Formula; Symmetry; Functional; Photodiode bandwidth [GHz]; Bandwidth-efficiency product [GHz]; Saturation current density [A/cm²]
La₃BiS₆; R3̄; a photodiode's simulation (drift-diffusion, with HSE06's gap and AMSET on r2SCAN's bands); 4.33; 4.33; 1040.8